Within GGA-PBEsol, LiScPdGe (P4/nmm) is found to have a cell volume V (8 atoms) of 130.5 Å³ and a volume per atom of 16.31 Å³.